C18H18N8Pd in P-1; r2SCAN+rVV10 shifted to the HSE06 gap; optical absorption edge at 1 μm⁻¹ (direct transitions only) 3.27 eV; computed energy difference ΔE (absorption onset minus band gap) 0.00 eV; optical absorption edge at 10 μm⁻¹ (direct transitions only) 3.36 eV; coefficient of direct absorption for 589 nm light 0.00 per μm; ideal solar cell efficiency η (thickness L = 0.5 μm, direct absorption) 2.3 %
CaFeSiO4·H2O in Cc, No. 9; r2SCAN+U shifted to the HSE06 gap; optical absorption edge at 1 μm⁻¹ (direct transitions only) 4.29 eV; computed energy difference ΔE (absorption onset minus band gap) 0.94 eV; optical absorption edge at 10 μm⁻¹ (direct transitions only) 5.92 eV; coefficient of direct absorption for 589 nm light 0.00 per μm; ideal solar cell efficiency η (thickness L = 0.5 μm, direct absorption) 0.1 %
MnTlCsBr4 in P2_1/m, No. 11; r2SCAN+U+rVV10 shifted to the HSE06 gap; optical absorption edge at 1 μm⁻¹ (direct transitions only) 4.48 eV; computed energy difference ΔE (absorption onset minus band gap) 0.12 eV; optical absorption edge at 10 μm⁻¹ (direct transitions only) 4.94 eV; coefficient of direct absorption for 589 nm light 0.00 per μm; ideal solar cell efficiency η (thickness L = 0.5 μm, direct absorption) 0.0 %
MoErO4F in P2_1/c, No. 14; r2SCAN shifted to the HSE06 gap (remark: 4f levels left out); optical absorption edge at 1 μm⁻¹ (direct transitions only) 5.37 eV; computed energy difference ΔE (absorption onset minus band gap) 0.13 eV; optical absorption edge at 10 μm⁻¹ (direct transitions only) 5.43 eV; coefficient of direct absorption for 589 nm light 0.00 per μm; ideal solar cell efficiency η (thickness L = 0.5 μm, direct absorption) 0.0 %
AuCsO2 in Cmcm, No. 63; r2SCAN shifted to the HSE06 gap; optical absorption edge at 1 μm⁻¹ (direct transitions only) 4.36 eV; computed energy difference ΔE (absorption onset minus band gap) 1.04 eV; optical absorption edge at 10 μm⁻¹ (direct transitions only) 4.60 eV; coefficient of direct absorption for 589 nm light 0.00 per μm; ideal solar cell efficiency η (thickness L = 0.5 μm, direct absorption) 0.2 %
SrEuO2H2I2 in Cm, No. 8; r2SCAN shifted to the HSE06 gap; optical absorption edge at 1 μm⁻¹ (direct transitions only) 3.29 eV; computed energy difference ΔE (absorption onset minus band gap) 0.61 eV; optical absorption edge at 10 μm⁻¹ (direct transitions only) 7.02 eV; coefficient of direct absorption for 589 nm light 0.00 per μm; ideal solar cell efficiency η (thickness L = 0.5 μm, direct absorption) 2.4 %
PbNa2Br4 in Cmmm, No. 65; r2SCAN shifted to the HSE06 gap with spin–orbit coupling; optical absorption edge at 1 μm⁻¹ (direct transitions only) 3.66 eV; computed energy difference ΔE (absorption onset minus band gap) 0.15 eV; optical absorption edge at 10 μm⁻¹ (direct transitions only) 3.80 eV; coefficient of direct absorption for 589 nm light 0.00 per μm; ideal solar cell efficiency η (thickness L = 0.5 μm, direct absorption) 0.6 %
LaPS4 in I41/acd; r2SCAN+rVV10 shifted to the HSE06 gap; optical absorption edge at 1 μm⁻¹ (direct transitions only) 3.58 eV; computed energy difference ΔE (absorption onset minus band gap) 0.05 eV; optical absorption edge at 10 μm⁻¹ (direct transitions only) 4.33 eV; coefficient of direct absorption for 589 nm light 0.00 per μm; ideal solar cell efficiency η (thickness L = 0.5 μm, direct absorption) 0.9 %